Q: What does r²SCAN+U shifted to the HSE06 gap give for CoCr₂Ti₃(PO₄)₆ (P1, No. 1)?
A: The n(589 nm) at 47° from the b axis is 1.70, the n (λ = 589 nm, E at 30° to c) is 1.85 and the n(589 nm) at 55° from the b axis is 1.95.